Within GGA-PBEsol, YOs (P63/mmc) is found to have a lowest optical-branch frequency at the BZ center (negative for an imaginary mode) of 88.45 cm^-1.
The (1 0 0) face of BaCuGa3 (I4mm, No. 107) (thickness t = 8.8 Å) was studied in GGA-PBEsol, where its work function equals 3.43 eV.
Within vdW-DF-cx, Y2Sc2O4(OH)2Se (P63/mmc) is found to have a formation energy of -2.85 eV per atom.
Within r²SCAN, the 119Sn nuclear gamma resonance (NGR) spectrum of Ti10Sn3Sb3 (P-62m, No. 189) is found to have an isomer shift at Sn nuclei (CaSnO3 or SnO2 standard) of 1.71 mm/s, a quadrupole splitting (QS) at the Sn site of -1.28 mm/s, a V_zz(Sn) of 14.3 ×10²¹ V/m² and an electric field gradient asymmetry η at the tin nucleus of 0.69.
C incorporated on the As sublattice in VRuAs (F-43m, No. 216) was studied in r2SCAN with HSE06 band edges (remark: further charges may be stable), where its zero-phonon line (ZPL) for electron capture at q = 0 equals 0.75 eV, its Franck–Condon relaxation energy on electron trapping by the 0 charge state equals 0.32 eV, its mean phonon energy ħω for electron capture at q = 0 equals 23 meV, its lower bound on the Huang–Rhys factor S for electron capture in charge state 0 equals 14.3, its classical barrier for nonradiative electron capture in the 0 charge state equals 0.14 eV and its luminescence peak if a centre of charge 0 captures an electron radiatively equals 0.43 eV.
Y2Cu4Ga3Si (P-4m2, No. 115) was studied in r²SCAN, where its (ρλ)_max (worst transport axis) equals 15.8 ×10⁻¹⁶ Ω m².
Ni6ZnIn (P4/mmm, No. 123) was studied in r²SCAN, where its real relative permittivity (n² − k²) at 633 nm equals -13 and its imaginary dielectric function ε_2(633 nm) equals 21.
Within r2SCAN+U, MnScF7 (P21, No. 4) is found to have an elastic modulus c46 of 5.7 GPa.
Mo-terminated Mo3Si(110) covered by Sb(0001) was studied in r2SCAN+rVV10, where its work of interfacial separation per unit area equals 3.40 J m⁻², its metal–substrate work of adhesion W_a (not exceeding 2σ_metal) equals 0.60 J m⁻², its wetting angle equals 0 degrees and its film–substrate separation equals 0.97 Å.
Sc3SeS3 (I4132, No. 214) was studied in r²SCAN, where its Sc–S nearest-neighbor distance equals 2.54 Å and its Sc–Se nearest-neighbor distance equals 2.76 Å.
RbInMo2O8 (Pnma) was studied in r²SCAN, where its average electron effective mass equals 3.90 m_0.
FeIn(AsO4)2 (I-4m2, No. 119) was studied in r2SCAN+U and HSE06, where its wavenumber of the most intense infrared band equals 757 cm^-1, its intensity of the strongest IR band equals 3325 km/mol, its ΣI_IR equals 9273 km/mol and its wavenumber of the highest-lying longitudinal polar phonon equals 951 cm^-1.
Within r2SCAN with HSE06 band edges, a S antisite on the Hg site in ordered Mg0.75Hg0.25S (Pmn21, No. 31) is found to have an unpaired-electron count n_unp at a net charge of +2 of 0.00, an unpaired-electron count n_unp at a net charge of +1 of 1, an unpaired-electron count n_unp at a net charge of 0 of 0.00, an unpaired-electron count n_unp at a net charge of -1 of 1 and an unpaired-electron count n_unp at a net charge of -2 of 0.00.
Within r²SCAN, YIrAl2 (Cmcm, No. 63) is found to have a reflectivity (450 nm) of 44 %, a reflectivity (550 nm) of 53 %, a reflectivity (633 nm) of 56 % and a reflectivity (650 nm) of 56 %.
V2Ru (Cmcm, No. 63) was studied in r²SCAN, where its (ρλ)_max (worst transport axis) equals 10.6 ×10⁻¹⁶ Ω m².
Within r²SCAN, CsGa7 (R-3m) is found to have a shortest Ga–Ga distance of 2.53 Å and a Cs–Ga nearest-neighbor distance of 3.78 Å.
The (1 1 2) face of SrPb3OSe3 (P4/mmm, No. 123) was studied in r2SCAN+rVV10, where its surface energy σ equals 0.14 J m⁻².
Within r2SCAN+rVV10, W2SeS3 (P-6m2) is found to have an elastic modulus c11 of 243 GPa, an elastic modulus c12 of 54.7 GPa, an elastic modulus c13 of 10.4 GPa, an elastic modulus c33 of 49.2 GPa and an elastic modulus c44 of 15.9 GPa.
Within r²SCAN, CaCdVO3Te (P4/nmm) is found to have a formation energy of -1.97 eV per atom.
Ba2Ti6O11N2 (Cm) was studied in r²SCAN, where its Ti–O nearest-neighbor distance equals 1.77 Å, its Ti–N nearest-neighbor distance equals 1.90 Å and its Ba–O nearest-neighbor distance equals 2.70 Å.
Within r2SCAN+rVV10 shifted to the HSE06 gap, AgZrBr6 (C2/m, No. 12) is found to have a refractive index (589 nm, nearly ⊥ ab plane) of 2.20, a refractive index at 589 nm in a direction 13° from the a axis of 2.25 and a refractive index at 589 nm in a direction 15° from the b axis of 2.27.
La6GeTe5 (C2/m, No. 12) was studied in r2SCAN+rVV10, where its formation energy equals -1.76 eV per atom.
Within r²SCAN, smithsonite (ZnCO3) (R-3c, No. 167) (for T = 600 K) is found to have a median mean free path of heat carriers of 5.1 nm, a median speed of heat-carrying phonons of 3.2 km s⁻¹ and a median relaxation time of heat-carrying phonons of 1.4 ps.
BaAg2SiTe2Se2 (C2, No. 5) was studied in r2SCAN+rVV10, where its K/G equals 2.37, its v_l equals 2.96 km s⁻¹, its sound velocity v_T (shear mode) equals 1.54 km s⁻¹, its mean sound velocity v_m equals 1.73 km s⁻¹, its θ_Debye equals 168 K and its amorphous limit of the lattice thermal conductivity equals 0.36 W m⁻¹ K⁻¹.